Computed values

Task: estimate the r²SCAN result for Ba2LuWO6 in P4/mmm (-2% uniaxial strain along [100]).
Answer: c 8.310 Å, calculated density 8.352 g/cm^3, mean distance to the closest neighbouring atom 2.180 Å, shortest Ba nearest-neighbour distance 2.867 Å, maximum first-shell Ba–neighbour separation r_max 3.026 Å and strain averaged over the two transverse directions 0.445 %